orthorhombic TiNbF<sub>8</sub> (Cmmm, No. 65)
functional: r2SCAN
total magnetic moment per formula unit: 0.00 μB

YMnIr2Al (I-4m2)
functional: AM05
remark: not the ground state
total spin moment: 3.55 μB/formula unit

trigonal Ru<sub>2</sub>CoNi (P3m1, No. 156)
functional: AM05
remark: another spin order may be lower
total magnetic moment: 1.78 μB/formula unit

rhombohedral Na<sub>3</sub>WO<sub>3</sub>F<sub>3</sub> (R3, No. 146)
functional: r2SCAN
net moment: 0.00 μB/formula unit

hexagonal TiP (titanium phosphide) (P6<sub>3</sub>/mmc, No. 194)
functional: r2SCAN
total spin moment per formula unit: 0.00 μB

trigonal Na<sub>2</sub>RhF<sub>6</sub> (P-31m, No. 162)
functional: r2SCAN
net magnetic moment: 0.00 μB per formula unit

orthorhombic Cu<sub>2</sub>ZnInGaSe<sub>5</sub> (C222<sub>1</sub>, No. 20)
functional: HSE06
total magnetic moment per formula unit: 0.00 μB

monoclinic Ni<sub>10</sub>HgAu (C2/m, No. 12)
functional: r2SCAN
remark: another spin order may be lower
net magnetic moment: 6.64 μB per formula unit